First-principles data

crystal & space group & functional & remark & ΔH$_{f}$ [eV per atom] \\
\hline
AuBr$_{2}$CsI$_{2}$ & P2$_{1}$/c & r²SCAN+rVV10 & - & -0.79 \\
Co$_{5}$Mg$_{2}$Ru$_{3}$Zr$_{6}$ & Pm & SOGGA & doubtful: it includes the strain energy of another functional's geometry & -0.32 \\
MgN$_{2}$SrZn & P3m1 & DFT-r2SCAN & - & -0.68 \\
HgTe$_{2}$Zn & Pmn2$_{1}$ & DFT-PBEsol & - & -0.26 \\
Au$_{2}$Ba$_{2}$Ca & P4/mbm & DFT-r2SCAN & - & -0.66 \\
C9H10N2O & P-1 & r²SCAN+rVV10 & - & -0.13 \\
In$_{4}$S$_{7}$Sr & Pmmn & r²SCAN+rVV10 & - & -0.99 \\
C$_{6}$H$_{8}$Cu$_{2}$I$_{2}$N$_{2}$ & P$\bar{1}$ & r²SCAN+rVV10 & - & -0.10 \\